* BaDy2PdO5 [P4/mbm], Dy vacancy: r²SCAN with HSE06 band edges (remark: further charges may be stable) number of unpaired electrons outside 4f shells in charge state -1 0.00, number of unpaired electrons outside 4f shells in charge state -2 1, number of unpaired electrons outside 4f shells in charge state -3 0.00
* tetragonal DyPS4 [I41/acd], point defect Ca_Dy, Wyckoff site 8a, x = 0, y = 0.25, z = 0.38: r²SCAN with HSE06 band edges (remark: further charges may be stable) number of unpaired electrons outside 4f shells in charge state 0 1, number of unpaired electrons outside 4f shells in charge state -1 0.00
* RbDyO2 [R-3m], Zr on Dy's site: r²SCAN with HSE06 band edges (remark: further charges may be stable) number of unpaired electrons outside 4f shells in charge state +1 0.00, number of unpaired electrons outside 4f shells in charge state 0 1
* monoclinic Na3Tm2InSe6 [C2/m], point defect Zr_Tm: r²SCAN+rVV10 with HSE06 band edges (remark: further charges may be stable) number of unpaired electrons outside 4f shells in charge state +1 0.00, number of unpaired electrons outside 4f shells in charge state 0 1
* monoclinic Li5TaO5 [C2/m], point defect Tm_Li, Wyckoff position 4i (0.29, 0, 0.15): r²SCAN with HSE06 band edges (remark: further charges may be stable) number of unpaired electrons outside 4f shells in charge state +2 0.00, number of unpaired electrons outside 4f shells in charge state +1 1, number of unpaired electrons outside 4f shells in charge state 0 0.00
* K3VO3S [P21/m], Sm on K's site, site 2e at 0.72 0.25 0.22: r²SCAN with HSE06 band edges (remark: further charges may be stable) number of unpaired electrons outside 4f shells in charge state +2 0.00, number of unpaired electrons outside 4f shells in charge state +1 1, number of unpaired electrons outside 4f shells in charge state 0 2
* wurtsalt ZnZrN2, point defect Tm_Zn: r²SCAN with HSE06 band edges (remark: further charges may be stable) number of unpaired electrons outside 4f shells in charge state +1 0.00, number of unpaired electrons outside 4f shells in charge state 0 1